Simulation summary

compound & symmetry & system & functional & remark & result \\
\hline
Sc4RuGa3 & P4/mmm & - & r²SCAN & - & electron occupation of the 3d subshell per scandium atom 1.9; occupied Sc 3d band centre relative to E_F -1.94 eV; electron occupation of the 4d subshell per ruthenium atom 7.4; occupied Ru 4d band centre relative to E_F -2.19 eV; electron occupation of the 4s subshell per gallium atom 1.2; occupied Ga 4s band centre relative to E_F -6.65 eV \\
tetragonal Zn₂VO(PO₄)₂(310) & I4cm, tetragonal & O termination above O, O and ZnOP & r²SCAN+U & - & sphere-integrated magnetisation of the outermost vanadium atoms 0.68 μ_B \\
orthorhombic CsSrP & Pnma, orthorhombic & - & r²SCAN & - & K_0 26 GPa \\
rhombohedral Co₂ScSbO₆ & R3, rhombohedral & - & r²SCAN+U & - & ratio of bulk to shear moduli (K/G) 2.25; P-wave velocity V_P 7.26 km s⁻¹; transverse wave speed c_T 3.84 km s⁻¹; average elastic wave velocity v_m 4.29 km s⁻¹; θ_D 572 K; minimum lattice contribution to the thermal conductivity 1.7 W m⁻¹ K⁻¹ \\
trigonal In₃Cu₂Co₂Sb₃ & P3m1, trigonal & - & HSEsol & - & mean density of states in a window of roughly ±0.2 eV centred on E_F 0.318 states/eV per atom \\
orthorhombic Li₂InNiF₈ & Cmmm, orthorhombic & at 9 gigapascals & HSE06 & - & maximum site-projected spin moment 0.884 μ_B \\
tetragonal CrCo₈ & I4/mmm, tetragonal & uniaxial [100] strain of +1.6% & PBEsol+DMFT & - & largest lasting magnetic moment of any d shell in the paramagnetic regime 0.495 μ_B; largest unscreened (instantaneous) d-shell local moment 2.119 μ_B; quasiparticle mass enhancement 1/Z 1.846 \\
triclinic Fe₂PaTiO₆ & P1, triclinic & - & r²SCAN+U & - & electron occupation of the 3d subshell per iron atom 6.2; occupied Fe 3d band centre relative to the VBM -4.47 eV; electron occupation of the 6d subshell per protactinium atom 1.6; occupied Pa 6d band centre relative to the VBM -5.98 eV; electron occupation of the 5f subshell per protactinium atom 1.5; occupied Pa 5f band centre relative to the VBM -4.19 eV \\
orthorhombic Ta₃Mo₅ & Imm2, orthorhombic & - & r²SCAN & - & formation energy from the elements -0.2 eV atom⁻¹ \\
ilmenite TiSnO₃ & - & Oᵢ, in the growth regime where the defect forms most readily & r²SCAN+rVV10 with HSE06 band edges & further charges may be stable & formation energy in the 0 charge state with the Fermi level at the valence band maximum 1.88 eV; formation energy in the -1 charge state with the Fermi level at the valence band maximum 3.00 eV; formation energy in the -2 charge state with the Fermi level at the valence band maximum 3.62 eV \\
orthorhombic Hf₆FeCo₅ & Immm, orthorhombic & - & r²SCAN & - & formation energy from the elements -0.4 eV atom⁻¹ \\
orthorhombic Y₃RhPt₂Ga₂Sn & Amm2, orthorhombic & - & r²SCAN & - & EFG V_zz (Sn) -6.93 ×10²¹ V/m²; quadrupole asymmetry parameter for tin 0.12 \\
hexagonal Mg₃PtGa₃Ge₂ & P-62m, hexagonal & - & r²SCAN & - & calculated energy band gap 0.0 eV \\
trigonal Ge₂As₂Te₅ & P-3m1, trigonal & uniaxial [11-20] strain of -2.25% & rVV10 & - & calculated minimum direct band gap 0.360 eV \\
monoclinic Rb₂Mg₂S₃ & C2/m, monoclinic & - & r²SCAN+rVV10 & - & EFG V_zz (Rb) 6.14 ×10²¹ V/m²; quadrupole asymmetry parameter for rubidium 0.57; modulus of the rubidium nuclear quadrupole coupling e²Qq/h 19.8 MHz; highest nuclear quadrupole resonance frequency of rubidium 10.4 MHz; EFG V_zz (Mg) -0.94 ×10²¹ V/m²; quadrupole asymmetry parameter for magnesium 0.89 \\
Ni2Cu3Bi & P4/nmm & - & r²SCAN & - & elastic shear modulus 27 GPa; elastic modulus 69 GPa \\
SnO₂–Al₂O₃–In₂O₃ glass (85.7 mol% SnO₂, 9.7 mol% Al₂O₃, 4.6 mol% In₂O₃) & - & - & r²SCAN+rVV10 & a learned potential made the glass & mass per unit volume 6.14 g/cc \\
tetragonal HfFe₄Ni₁₅ & P4/mmm, tetragonal & - & r²SCAN & - & D(E_F) 0.57 per eV per atom \\
hexagonal ZnTe & P6₄22, hexagonal & Agᵢ & a hydrogen-like model (on r²SCAN+rVV10's band mass) & a hydrogen-like estimate & donor depth below E_c 0.01 eV; depth ΔE of the deepest defect level from the closer of E_c and E_v 0.01 eV \\
Ba4Bi2O9 & P-1 & electrons & r²SCAN + spin-orbit coupling & - & S (300 K, doping 1e+18 cm⁻³) -474 μV K⁻¹; S (300 K, doping 1e+19 cm⁻³) -280 μV K⁻¹; S (300 K, doping 1e+20 cm⁻³) -116 μV K⁻¹; S (300 K, doping 1e+21 cm⁻³) -26 μV K⁻¹ \\
cubic AuSnSb & F-43m, cubic & - & PBEsol+D3 & - & lowest zone-center optical phonon frequency (negative if imaginary) 98.25 cm⁻¹ \\
orthorhombic SrH₂(100)/rhombohedral Al₂O₃(11-23) stack & - & - & r²SCAN+rVV10 & - & ideal work of separation 1.55 J m⁻²; minimum distance across the interface d_min 1.61 Å; interface dipole barrier 0.145 eV \\
orthorhombic Sc₂SnSe & Pmmn, orthorhombic & - & r²SCAN & - & electron occupation of the 4p subshell per selenium atom 4.8; occupied Se 4p band centre relative to E_F -4.72 eV \\
monoclinic Ag₂Al₂SeS₃ & C2, monoclinic & Si_Al, in the growth regime where the defect forms most readily & r²SCAN with HSE06 band edges & - & formation energy in the +1 charge state with the Fermi level at the valence band maximum -0.88 eV; formation energy in the -1 charge state with the Fermi level at the valence band maximum 4.35 eV \\